| Crystal | Space group | Functional | Result |
|---|---|---|---|
| AlB2-type niobium diboride | P6/mmm | r2SCAN meta-GGA | volume 9.2 Å³/atom |
| Y2TiPt3Si4 | P-4m2 | r2SCAN meta-GGA | N_4d(EF) of Y in states/(eV·Y atom) 0.35; N_3d(EF) of Ti in states/(eV·Ti atom) 0.97; N_5d(EF) of Pt in states/(eV·Pt atom) 0.16; N_3p(EF) of Si in states/(eV·Si atom) 0.17 |
| Rb2Ce2US6 | C2/m | r2SCAN+rVV10 shifted to the HSE06 gap | theoretical E_onset − Eg 0.03 eV; 589 nm absorption coefficient due to k-conserving transitions 0.00 per μm; limiting efficiency of a 0.5-micrometre-thick solar cell based on the direct absorption spectrum 4.0 % |
| tetragonal CuAl2 (101)/orthorhombic SnS (100) junction | - | r2SCAN+rVV10 | minimum atom–atom distance between film and substrate 2.43 Å; potential step due to the interface dipole 0.68 eV |
| caesium perbromate | I41/amd | r2SCAN meta-GGA | average Cs Bader charge 0.94 e; average Br Bader charge 2.81 e; average O Bader charge -0.94 e |
| Sc4Ag3Sn | P4/mmm | r2SCAN meta-GGA | distance between the nearest scandium and silver atoms 2.96 Å; distance between the nearest scandium and tin atoms 3.03 Å |
| Sr2Fe2(PO4)3F2 | P-1 | r2SCAN+U | total magnetic moment per atom 0.00 μB per atom |
| V4Fe2N | Fd-3m | r2SCAN meta-GGA | logarithmic volume derivative of the magnetic moment 2.46; bulk modulus 200 GPa |
| BaCu2O2 | I41/amd | PBE0 | total magnetic moment per atom 0.00 μB per atom |
| Rb2TcClF5 | I4mm | r2SCAN meta-GGA | theoretical lowest direct bandgap 2.70 eV |
| Zn2Ti2O5 | C2/m | r2SCAN+U | volume 12.0 Å³/atom |
| Y8C3OS3 | R-3m | r2SCAN meta-GGA | Y 4d orbital occupancy per atom 1.8; centroid of the occupied Y 4d PDOS (EF = 0) -2.93 eV; C 2p orbital occupancy per atom 3.4; centroid of the occupied C 2p PDOS (EF = 0) -2.12 eV; O 2p orbital occupancy per atom 5.0; centroid of the occupied O 2p PDOS (EF = 0) -5.54 eV |